DFT results

Crystal, Symmetry, Case, Method, Remark, Result
ferroelectric orthorhombic hafnium oxide (210) covered by tetragonal molybdenum dioxide (101), -, -, r²SCAN+rVV10, this method failed a lab check: work of separation, work of separation 2.07 J/m²
Co3Al3Si, R-3m, -, r²SCAN, -, quadrupole coupling size (Al) 11.6 MHz; highest NQR line (Al) 3.34 MHz; field gradient Vzz (Si) 3.40 ×10²¹ V/m²; field gradient's asymmetry (Si) 0.00
hexagonal lanthanum(III) oxide, "P-3m1, No. 164", "As in an interstitial position, at the defect's most favorable μ limit", r²SCAN with HSE06 band edges, further charges may be stable, formation energy with Fermi level in mid gap 3.80 eV
Sc4Pd2AgGa, "R-3m, No. 166", -, r²SCAN, "metallic, and in good metals electrons carry most of the heat", bulk over shear modulus 2.76; longitudinal sound speed 4.92 km/s; transverse sound speed 2.43 km/s; mean sound speed 2.73 km/s; Debye temperature 307 K; minimum lattice thermal conductivity 0.77 W/(m K)
Ba2Ca3Al5Si5, "P-6m2, No. 187", -, r²SCAN, -, bulk modulus 56 GPa
amorphous Si47Te53, -, -, r²SCAN with HSE06's shift, a learned potential made the glass, refractive index at 1550 nm 3.093
Pb6B10O21, P-1, "Si on B's site, site 2i at 0.44 0.57 0.8", DD-RSH-CAM, -, transition level above valence band (+1/0) 4.47 eV; transition level below conduction band (+1/0) 1.05 eV; transition level above valence band (0/-1) 4.59 eV; transition level below conduction band (0/-1) 0.93 eV
Sc2Pt9Ag, "P4/mmm, No. 123", -, r²SCAN, -, interband ε2 (0.5 eV) 70; interband ε2 (0.75 eV) 62; interband ε2 (1 eV) 41; interband ε2 (1.25 eV) 24; interband ε2 (1.5 eV) 23; interband ε2 (2 eV) 29
CoIrS4, "P21/c, No. 14", -, r²SCAN, -, mean Bader charge (Co) 0.75 e; mean Bader charge (Ir) 0.57 e; mean Bader charge (S) -0.33 e
AgCuTiTe3, "C2/m, No. 12", -, r²SCAN+rVV10, -, energy above hull 37 meV/atom; cohesive energy 3.72 eV/atom; density 6.79 g/cm³; formation energy with spin-orbit coupling -0.426 eV/atom
Ba4YCo3O12, "Cm, No. 8", -, r²SCAN+U, -, field gradient Vzz (Y) 0.87 ×10²¹ V/m²; field gradient's asymmetry (Y) 0.06
LaPt4Cu, "P-6m2, No. 187", -, r²SCAN, -, quadrupole coupling size (Cu) 30.2 MHz; highest NQR line (Cu) 15.1 MHz
HfIrFeB2, "I-4m2, No. 119", -, r²SCAN, -, density of states within about 0.2 eV of the Fermi level 0.582 states/eV per atom
MgGa2SiAs4, "I-42m, No. 121", "substitutional Zn on the Ga site, at the defect's most favorable μ limit", r²SCAN with HSE06 band edges, -, formation energy with Fermi level in mid gap 0.24 eV
AgNiF3, "Cmcm, No. 63", -, r²SCAN+U, -, rms displacement along one axis at 0 K (Ag) 0.045 Å; rms displacement along one axis at 0 K (Ni) 0.041 Å; rms displacement along one axis at 0 K (F) 0.063 Å
CaPd3S4, "Pm-3n, No. 223", -, r²SCAN, -, shear modulus 34.4 GPa; Young's modulus 93.2 GPa; Poisson ratio 0.35; density 5.48 g/cm³; hydrostatic bulk modulus 106 GPa; universal anisotropy index 0.35